DFT results

crystal, symmetry, case, method, remark, result, experiment
vanadium tungsten silicide (V₂WSi₆), C222, -, r²SCAN, -, lowest zone-center optical phonon frequency (negative if imaginary) 162.4 1/cm, -
BaGeS2, P21/c, -, r2SCAN+rVV10, -, maximum phonon frequency 351 1/cm; highest LO phonon frequency at Γ 351 1/cm, -
ilmenite-type ZnSnO3, R-3, "+3% biaxial strain in the (0001) plane, other dimensions held", GGA-PBEsol, -, lowest zone-center optical phonon frequency (negative if imaginary) 86.76 1/cm, -
intermetallic Au₂MnAl, P4/mmm, -, r²SCAN, -, bare Drude plasma energy 5.91 eV; smallest principal Drude plasma energy ħω_p 5.83 eV; position of the lowest plasmon resonance 12.23 eV; plasmonic FOM (−Re ε/Im ε) at 633 nm 0.29; percentage of solar radiation absorbed by an opaque slab 35 %; fraction of daylight transmitted by a 10-nm-thick film 19 %, -
glassy Ta-Hf-Y-O (cation ratio Ta:Hf:Y = 44:32:24), -, -, r2SCAN+rVV10, a learned potential made the glass, "cv (harmonic, 100 K) 0.132 J g⁻¹ K⁻¹; cv (harmonic, 150 K) 0.194 J g⁻¹ K⁻¹; cv (harmonic, 200 K) 0.242 J g⁻¹ K⁻¹; cv (harmonic, 250 K) 0.278 J g⁻¹ K⁻¹; cv (harmonic, 300 K) 0.305 J g⁻¹ K⁻¹; cv (harmonic, 400 K) 0.339 J g⁻¹ K⁻¹", -
SnHgZnGeP₄, I4̄, -, PET-OMat-S (machine-learned potential), -, Debye temperature (elastic) 305.4 K, -
Ga3O3(PO4), R3m, "F on O's site, site 9b at 0.21 0.79 0.77", DD-RSH-CAM, -, (+1/-1) transition level above the valence band 6.51 eV; (+1/-1) transition level below the conduction band 0.92 eV, -
Dy2O3, Ia-3, interstitial W, DD-RSH-CAM, further charges may be stable; 4f levels left out, (+3/+2) triple donor level above the valence band 4.26 eV; (+3/+2) triple donor level below the conduction band 2.65 eV; (+2/+1) double donor level above the valence band 4.48 eV; (+2/+1) double donor level below the conduction band 2.43 eV; (+1/0) donor level above the valence band 5.35 eV; donor ionization energy (+1/0) 1.56 eV, -
thallium neptunium sulfide (Tl₈NpS₆), R3̄, -, r2SCAN+rVV10, -, hull distance 31 meV atom⁻¹; E_coh per atom 3.53 eV/atom; theoretical density 7.88 g/cc; E_form (SOC) -0.647 eV/atom, -
Ag₃YP₂S₈, C2/c, -, r2SCAN+SOC, -, valence-band spin splitting Δv 0.00 meV; linear-in-k valence-band spin-splitting parameter 0.00 eV Å; magnitude of the conduction-band spin splitting 0.00 meV; conduction band spin splitting parameter αc 0.00 eV Å, -
calcium strontium chloride (Ca₂SrCl₆), P6̄2m, -, r²SCAN, without LO-TO splitting, highest Γ-point phonon frequency 249 1/cm, -
cubic aluminum phosphide (110)/wurtz-stannite AgCd₂GaS₄(100) stack, -, -, r2SCAN+rVV10, -, interfacial work of separation 0.98 J m-2; shortest distance across the interface 2.17 Å; interfacial dipole shift -0.03 eV, -
potassium europium vanadium oxide (K₃EuV₂O₈), P2₁/m, -, r²SCAN, -, vibrational free energy F_vib at T = 50 K 60 meV atom⁻¹; vibrational free energy F_vib at T = 100 K 57 meV atom⁻¹; vibrational free energy F_vib at T = 200 K 42 meV atom⁻¹; vibrational free energy F_vib at T = 298 K 20 meV atom⁻¹; vibrational free energy F_vib at T = 600 K -87 meV atom⁻¹; vibrational free energy F_vib at T = 1000 K -284 meV atom⁻¹, -
niobium vanadium nitride (NbV₂N), C2/m, -, HSE, -, density of states within about 0.2 eV of the Fermi energy 0.361 states/eV per atom; average electron speed at the Fermi level 4.255 10⁵ m/s, -
orthorhombic perovskite TmLaO₃, -, Tmᵢ center, HSE, 4f levels left out, acceptor ionization energy (0/-1) 5.26 eV; (0/-1) acceptor level below the conduction band 1.19 eV; (-1/-2) double acceptor level above the valence band 5.38 eV; (-1/-2) double acceptor level below the conduction band 1.07 eV; (-2/-3) triple acceptor level above the valence band 5.47 eV; (-2/-3) triple acceptor level below the conduction band 0.98 eV, -
Ca₂Ba₂Sb₂Se, I4/mmm, -, r2SCAN+rVV10, -, heat of formation -1.5 eV/atom, -
TiNbSi2, Pmc21, -, PET-OMat-S (machine-learned potential), -, K0 166 GPa, -
palladium gold arsenide (Pd₇AuAs₂), I4/mmm, -, r²SCAN, -, average net Bader charge per Pd atom -0.03 e; average net Bader charge per Au atom -0.19 e; average net Bader charge per As atom 0.20 e, -
platinum boride (Pt₃B), P222₁, -, r²SCAN, -, Re(ε) at 633 nm -5.1; imaginary part of the relative permittivity at 633 nm 21, -
Tl2BiGaI6, R3, -, r2SCAN+rVV10, -, average net Bader charge per Tl atom 0.64 e; average net Bader charge per Bi atom 1.16 e; average net Bader charge per Ga atom 0.59 e; average net Bader charge per I atom -0.50 e, -
zincblende magnesium telluride, -, Pr(Mg) center, r2SCAN+rVV10 with HSE06 band edges, further charges may be stable, emission linewidth at 300 K for hole capture by the 0 charge state 0.25 eV, -
cesium copper nickel chloride (Cs₂CuNiCl₆), I4/mmm, -, r2SCAN+U+rVV10 shifted to the HSE06 gap, -, ordinary index no at 589 nm (E ⊥ c) 2.28; index of refraction along c at a wavelength of 589 nm 1.92, -
(111)-oriented double perovskite MoMnBa₂O₆ surface, -, "top layer a half layer of Mn, then BaO₃, from the bulk band edges", r2SCAN+U, -, surface ionization potential (IP) 3.5 eV, -
intermetallic La₂Mg₄IrCu, Amm2, -, r²SCAN, -, number of electrons in occupied 3d states per Cu atom 9.8; centroid of the occupied Cu 3d PDOS (EF = 0) -3.27 eV, -
intermetallic PdAu₆Ga, I4/mmm, -, HSE, without LO-TO splitting, highest Γ-point phonon frequency 165 1/cm, -
intermetallic Y₃Rh₂PtSn₃, P6̄2m, -, r²SCAN, -, ωp 3.53 eV; RMS Fermi velocity 4.54 ×10⁵ m/s; ρ0 × λ 19.8 ×10⁻¹⁶ Ω m²; smallest principal plasma frequency 2.67 eV; maximum plasma frequency 4.82 eV; product of resistivity and electron mean free path along the most favourable axis 11.0 ×10⁻¹⁶ Ω m², -
beta-lithium sulfate, P2₁/c, -, r²SCAN, -, hull distance 0.0 meV atom⁻¹; E_coh per atom 4.54 eV/atom; theoretical density 2.24 g/cc, "density = 2221 kg/m³, or 2.221 g/cm³ (monoclinic, 298 K)"
lanthanum titanium niobium oxide (LaTiNbO₆), P3̄1c, -, HSE, -, "calculated direct gap Eg,dir 5.201 eV; hole eff. mass (directional harmonic avg.) 0.865 m_e; Hill shear modulus 59.37 GPa; modulus of elasticity (Hill average) 157.6 GPa; single-crystal elastic constant C11 288.8 GPa; single-crystal elastic constant C12 142.9 GPa", -
YIn3O3, P3m1, -, r²SCAN, -, heat of formation -2.0 eV/atom, -
vanadium nickel antimonide (VNi₁₂Sb₃), P4/mmm, -, r2SCAN+SOC, -, spin contribution to the magnetization 0.09 T, -
intermetallic V₃MnIr₆, P2₁/m, -, r²SCAN, -, electronic density of states N(EF) with SO coupling 0.57 per eV per atom; E_coh (SOC) 6.06 eV/atom, -
AlGaRh₂Fe₂Ti₂, P4̄m2, +2.25% [100]/[001] shear strain, r²SCAN, -, average nearest-neighbour interatomic distance 2.533 Å; shortest bond length from Rh to its first coordination sphere 2.536 Å; d_max from Rh to its first coordination shell 2.596 Å, -